First-principles data

At the PET-OMAD-S (machine-learned potential) level, Ti4AlC2S (space group P-6m2) shows a conventional cell volume (Z = 1) of 103.0 Å³.

At the DFT (PBEsol) level, MgCdZn2Te4 (space group I-4m2) shows a conventional cell volume of 395.3 Å³, a number of formula units Z of 2 and a volume per atom of 24.70 Å³.

At the PET-OMat-S (machine-learned potential) level, SrCa2Au (space group P4mm) shows a conventional cell volume of 140.7 Å³ and a number of formula units Z of 1.

According to r2SCAN+rVV10, Co1 Cs1 Rh1 Se3 (space group No. 11) has a conventional cell volume (Z = 2) of 297.7 Å³.

According to DFT (PBEsol), Hf1 N2 Ti1 (space group No. 187) has a conventional cell volume of 41.52 Å³ and a number of formula units Z of 1.

At the DFT (r2SCAN) level, Ag1 Cu4 Zn5 (space group No. 123) shows a conventional cell volume of 130.6 Å³ and a number of formula units Z of 1.

At the PET-MAD-S 1.6 (machine-learned potential) level, Ca1 Mg2 S5 Sn2 (space group No. 139) shows a conventional cell volume (20 atoms) of 438.5 Å³.

According to PET-OMAD-S (machine-learned potential), Hg1 Mg3 Se4 (space group No. 215) has a conventional cell volume (8 atoms) of 214.3 Å³.

According to MACE-MPA-0 (machine-learned potential), Bi1 Pt1 (space group No. 221) has a conventional cell volume (Z = 1) of 43.55 Å³.

According to DFT-LDA, Cd1 Cu2 Sn1 Te4 (space group No. 39) has a conventional cell volume of 934.5 Å³ and a number of atoms in the cell of 32.

At the rev-vdW-DF2 level, Cd1 Cl1 Pb1 Sb1 (space group No. 156) shows a conventional cell volume of 246.6 Å³ and a number of atoms in the cell of 8.

At the DFT (PBEsol) level, Ca1 Ge3 Mn3 O12 Si1 (space group No. 148) (remark: not the ground state) shows a conventional cell volume (hexagonal axes, Z = 3) of 578.6 Å³.